HSE06 run on PbBaF6 [R-3m, No. 166] finished: unit cell volume (hexagonal axes) = 387.0 Å³, number of formula units Z = 3, volume per atom = 16.13 Å³
r2SCAN+D3(BJ) run on pyrochlore Lu2Zr2O7 [Fd-3m] finished: unit cell volume (Z = 8) = 1115 Å³
PBEsol run on double perovskite La2MgGeO6 finished: volume of the unit cell (hexagonal axes, Z = 3) = 348.8 Å³, volume per atom = 11.63 Å³
r2SCAN run on RuDy2B6 [Pbam, No. 55] finished: unit cell volume = 383.8 Å³, number of formula units Z = 4
PBEsol run on Zn6Au3PdNi2 [I4mm, No. 107] finished: unit-cell volume = 330.5 Å³, number of atoms in the cell = 24, volume per atom = 13.77 Å³
CHGNet 0.3.0 (machine-learned potential) run on NbFeBa2O6 [Amm2, No. 38] finished: unit-cell volume = 281.2 Å³, number of atoms in the cell = 20
SevenNet-l3i5 (machine-learned potential) run on Ag2S [Cmcm, No. 63] finished: unit cell volume = 268.5 Å³, number of formula units Z = 4, volume per atom = 22.37 Å³
r2SCAN+rVV10 run on TaCaO2N [Pna2_1, No. 33] finished: unit cell volume = 243.0 Å³, number of formula units Z = 4